GaCrO3 (space group R-3), temperature: 600 by Boltzmann equation in r2SCAN+U -> r2SCAN+U BTE mode-averaged phonon linewidth normalized by frequency at 600 K 2.71 %, κ$_C$/(κ$_P$ + κ$_C$) at T = 600 K (r2SCAN+U phonon BTE) 6.68 %